crystal	symmetry	theory	spin moment per Mo atom [μ_B]
MoI2 (molybdenum iodide)	#64	OFR2	0.00